{"compound": "tetragonal NdMn2GeSi", "space_group": "I4mm", "method": "r²SCAN", "unit cell volume [Å³]": 183.9, "number of atoms in the cell": 10, "volume per atom [Å³]": 18.39}
{"compound": "tetragonal double perovskite Cs2AgAuCl6", "method": "optB88-vdW", "volume of the conventional unit cell [Å³]": 558.1, "number of formula units Z": 2, "volume per atom [Å³]": 27.91}